First-principles data

| formula | space group | method | electron Fröhlich parameter αe | polaron binding energy for electrons [meV] | conduction-band polaron mass [m_0] | Fröhlich coupling constant α for holes | polaron binding energy Ep (holes) [meV] | polaronic hole mass [m_0] |
|---|---|---|---|---|---|---|---|---|
| orthorhombic Ca2SnTe3 | Immm, #71 | r2SCAN+rVV10 and r2SCAN | 1.06 | 19 | 0.18 | 1.41 | 25 | 0.44 |